Calculated properties

Compound, Space group, Method, Volume per atom [Å3/atom]
triclinic HfSnTe4, #2, r²SCAN+D3(BJ), 32.6